Computed values

## KNa2AsO4 (space group I-42m, No. 121)
DFT (PBEsol) results
unit-cell volume (Z = 2): 239.8 Å³

## RbSrCl3 (space group P4/mbm)
PBEsol+D3(BJ) results
unit cell volume: 315.2 Å³
number of formula units Z: 2

## lithium orthoniobate (space group I4/mmm, No. 139)
PET-OMat-S (machine-learned potential) results
volume of the unit cell (16 atoms): 148.0 Å³
volume per atom: 9.249 Å³

## ZnHg3S4 (space group R3m, No. 160)
r2SCAN meta-GGA results
unit cell volume (hexagonal axes): 583.6 Å³
number of formula units Z: 3
volume per atom: 24.32 Å³

## Ga2InP3 (space group P3m1, No. 156)
r2SCAN meta-GGA results
conventional cell volume: 132.3 Å³
number of atoms in the cell: 6

## ScPb (space group P21/m, No. 11)
BEEF-vdW results
conventional cell volume (4 atoms): 104.5 Å³

## Y2Sc5InN8 (space group C222, No. 21)
r2SCAN meta-GGA results
conventional cell volume (32 atoms): 398.9 Å³
volume per atom: 12.46 Å³

## BaAgZnAs2 (space group I-4m2, No. 119)
DFT (PBEsol) results
unit cell volume (Z = 2): 222.6 Å³
volume per atom: 22.26 Å³

## Pd5P8S2 (space group P21/c, No. 14)
rev-vdW-DF2 results
volume of the unit cell: 523.2 Å³
number of formula units Z: 2
volume per atom: 17.44 Å³

## palladium(II) selenide (space group P63/mmc, No. 194)
r2SCAN meta-GGA results
volume of the unit cell: 73.65 Å³
number of formula units Z: 2

## Y2Ru2Rh3B4 (space group Fmmm, No. 69)
r2SCAN meta-GGA results
conventional cell volume: 596.2 Å³
number of atoms in the cell: 44

## TaCoW2 (space group F-43m)
SevenNet-0 (machine-learned potential) results
remark: not the ground state
conventional cell volume (Z = 4): 244.8 Å³

## ordered CdS0.5Te0.5 (space group Pmmn, No. 59)
DFT (PBEsol) results
cell volume: 186.5 Å³
number of atoms in the cell: 8

## arsenopyrite-type cobalt diantimonide
PET-OMat-S (machine-learned potential) results
cell volume: 245.0 Å³
number of formula units Z: 4
volume per atom: 20.42 Å³

## MgWIr2 (space group P4/mmm, No. 123)
r2SCAN meta-GGA results
volume of the conventional unit cell: 59.88 Å³
number of formula units Z: 1
volume per atom: 14.97 Å³

## Mg2PbI6 (space group C2/m, No. 12)
DFT-LDA results
unit cell volume: 632.0 Å³
number of formula units Z: 2